According to r2SCAN meta-GGA, the La-Mg-Ga compound LaMg4Ga2 (Cmmm, orthorhombic) has a 4p-projected electron count per Ga site in the occupied bands of 3.0 and a centroid of the occupied Ga 4p PDOS (E_F = 0) of -2.05 eV.

At the r²SCAN+U level, zinc nickel oxide (ZnNi4O8) (R-3m, rhombohedral) shows a 3d-projected electron count per Zn site in the occupied bands of 9.9, a DOS-weighted average of E − E_VBM over occupied Zn 3d states of -5.09 eV, a 3d-projected electron count per Ni site in the occupied bands of 8.0, a DOS-weighted average of E − E_VBM over occupied Ni 3d states of -4.34 eV, a 2p-projected electron count per O site in the occupied bands of 4.9 and a DOS-weighted average of E − E_VBM over occupied O 2p states of -4.16 eV.

According to r²SCAN+U, cesium cerium copper fluoride (Cs2CeCu3F12) (R-3m, rhombohedral) has a 3d-projected electron count per Cu site in the occupied bands of 9.1, a DOS-weighted average of E − E_VBM over occupied Cu 3d states of -2.55 eV, a 2p-projected electron count per F site in the occupied bands of 5.6 and a DOS-weighted average of E − E_VBM over occupied F 2p states of -2.77 eV.

At the r2SCAN meta-GGA level, the Mg-In-Ga compound MgInGa6 (P4/mmm, tetragonal) shows a 4p-projected electron count per Ga site in the occupied bands of 2.0 and a centroid of the occupied Ga 4p PDOS (E_F = 0) of -4.00 eV.

According to r²SCAN+rVV10, radium aluminum sulfide (RaAl2S4) (Cccm, orthorhombic) has a 3p-projected electron count per Al site in the occupied bands of 1.6, a 3p-projected electron count per S site in the occupied bands of 4.9 and a DOS-weighted average of E − E_VBM over occupied S 3p states of -1.52 eV.

According to r2SCAN meta-GGA, the Nb-W-Cr compound NbW2Cr (F-43m, cubic) has a 4d-projected electron count per Nb site in the occupied bands of 4.3, a centroid of the occupied Nb 4d PDOS (E_F = 0) of -2.50 eV, a 5d-projected electron count per W site in the occupied bands of 4.9, a centroid of the occupied W 5d PDOS (E_F = 0) of -2.60 eV, a 3d-projected electron count per Cr site in the occupied bands of 5.1 and a centroid of the occupied Cr 3d PDOS (E_F = 0) of -1.68 eV.

According to r2SCAN meta-GGA, gold scandium selenide (AuSc4Se3) (P2/c, monoclinic) has a 5d-projected electron count per Au site in the occupied bands of 9.5, a centroid of the occupied Au 5d PDOS (E_F = 0) of -5.42 eV, a 3d-projected electron count per Sc site in the occupied bands of 1.9, a centroid of the occupied Sc 3d PDOS (E_F = 0) of -2.79 eV, a 4p-projected electron count per Se site in the occupied bands of 4.8 and a centroid of the occupied Se 4p PDOS (E_F = 0) of -4.89 eV.

According to r²SCAN+rVV10, RbPbBr3 (rubidium lead bromide) (Pnma, orthorhombic) has a 4p-projected electron count per Rb site in the occupied bands of 6.0, a DOS-weighted average of E − E_VBM over occupied Rb 4p states of -9.61 eV, a 6s-projected electron count per Pb site in the occupied bands of 2.0, a DOS-weighted average of E − E_VBM over occupied Pb 6s states of -6.42 eV, a 6p-projected electron count per Pb site in the occupied bands of 1.4 and a 4p-projected electron count per Br site in the occupied bands of 5.5.

According to r²SCAN+rVV10, lanthanum platinum selenide (La5PtSe4) (I4/mmm, tetragonal) has a 5d-projected electron count per La site in the occupied bands of 2.1, a centroid of the occupied La 5d PDOS (E_F = 0) of -3.08 eV, a 4f-projected electron count per La site in the occupied bands of 0.2, a centroid of the occupied La 4f PDOS (E_F = 0) of -2.52 eV, a 5d-projected electron count per Pt site in the occupied bands of 8.9 and a centroid of the occupied Pt 5d PDOS (E_F = 0) of -3.49 eV.

According to r2SCAN meta-GGA, Cs2TlAsF6 (Fm-3m, cubic) has a 5p-projected electron count per Cs site in the occupied bands of 5.9, a DOS-weighted average of E − E_VBM over occupied Cs 5p states of -8.39 eV, a 6s-projected electron count per Tl site in the occupied bands of 1.8, a DOS-weighted average of E − E_VBM over occupied Tl 6s states of -3.94 eV, a 6p-projected electron count per Tl site in the occupied bands of 0.5 and a DOS-weighted average of E − E_VBM over occupied Tl 6p states of -5.43 eV.

At the r²SCAN+rVV10 level, rubidium gallium iodide (RbGa2I8) (C2/m, monoclinic) shows a 4p-projected electron count per Rb site in the occupied bands of 6.0, a DOS-weighted average of E − E_VBM over occupied Rb 4p states of -10.41 eV, a 4s-projected electron count per Ga site in the occupied bands of 1.1, a DOS-weighted average of E − E_VBM over occupied Ga 4s states of -7.11 eV, a 4p-projected electron count per Ga site in the occupied bands of 1.8 and a 5p-projected electron count per I site in the occupied bands of 5.2.

At the r2SCAN meta-GGA level, the U-Hg compound UHg2 (P6/mmm, hexagonal) shows a 6d-projected electron count per U site in the occupied bands of 3.1, a centroid of the occupied U 6d PDOS (E_F = 0) of -2.53 eV, a 5f-projected electron count per U site in the occupied bands of 3.1, a centroid of the occupied U 5f PDOS (E_F = 0) of -0.71 eV, a 5d-projected electron count per Hg site in the occupied bands of 9.8 and a centroid of the occupied Hg 5d PDOS (E_F = 0) of -7.88 eV.